[r²SCAN+rVV10] Sr2MgSbAs (space group Cmc21): average Bader volume of Sr = 21.6 Å³, average Bader volume of Mg = 7.8 Å³, average Bader volume of Sb = 53.8 Å³, average Bader volume of As = 51.1 Å³